Crystal; Symmetry; System; Theory; Remark; Result
orthorhombic Cs4Cu2BiAs; Amm2, #38; -; r2SCAN+rVV10 shifted to the HSE06 gap; -; "calculated onset above band gap 0.22 eV; onset of direct absorption at 10 per μm 2.07 eV; direct absorption at 589 nm 12 per μm; efficiency of an ideal solar cell 0.5 μm thick by direct absorption 23.4 %"
monoclinic Tl2CaThTe4; P2/m, #10; -; r2SCAN+rVV10 shifted to the HSE06 gap; -; "refractive index at 589 nm (nearly perpendicular to the bc plane) 3.37; refractive index at 589 nm (along b) 3.43; refractive index at 589 nm (at 4° from c) 3.58"
Sc6Fe2Cu; Immm; -; r2SCAN meta-GGA; -; "magnetisation 0.085 T; spin polarisation at Fermi level -14 %"
La2SnSe4; C2/m; -; r2SCAN+rVV10; -; "shear modulus 17.1 GPa; Young's modulus 44.8 GPa; Poisson ratio 0.31; density 5.27 g/cm³; hydrostatic bulk modulus 35.4 GPa; universal anisotropy index 0.84"
tetragonal Sc4AsSe4; I4/m, #87; -; r2SCAN meta-GGA; metallic, and in good metals electrons carry most of the heat; "bulk over shear modulus 1.45; longitudinal sound speed 5.23 km/s; transverse sound speed 3.14 km/s; mean sound speed 3.47 km/s; Debye temperature 366 K; minimum lattice thermal conductivity 0.80 W/(m K)"
monoclinic Cu2NiSiO5; C2/m, #12; absolute temperature 600 K; r2SCAN+U; -; "frequency below which heat is carried in 100 nm grains (50%) 67 cm-1; frequency below which heat is carried in 100 nm grains (90%) 257 cm-1"
Na2GaMoF8; Cmmm; -; r2SCAN+U; -; Curie Weiss temperature 0.44 K
P4ON6; Pnnm; C on O's site; HSE06 hybrid DFT; -; "transition level above valence band (+1/0) 0.48 eV; transition level below conduction band (+1/0) 5.54 eV; transition level above valence band (0/-1) 2.78 eV; transition level below conduction band (0/-1) 3.24 eV; transition level above valence band (-1/-2) 4.04 eV; transition level below conduction band (-1/-2) 1.98 eV"